Computed values

chalcopyrite LiAlTe2; r²SCAN's bands fitted to HSE06's (with spin-orbit coupling); input bandgap (HSE06+SOC) 2.84 eV
Ta8Rh in I4/mmm, (100) facet, 9.7 Å film; HSEsol; calculated bandgap 0.00 eV
Ca8PtN4 in F-43m; r²SCAN; Fröhlich α (holes) 0.379; binding energy of the hole polaron 16 meV; average energy of the polar longitudinal-optic modes 43 meV
Ag5Zn in R32; r²SCAN; product of resistivity and electron mean free path along the least favourable axis 10.2 ×10⁻¹⁶ Ω m²